Calculated properties

Mn2Ni3P (R-3m) / DFT-r2SCAN / optical dielectric constant (real part, 633 nm): 2.4 / imaginary part of the dielectric constant at a wavelength of 633 nm: 24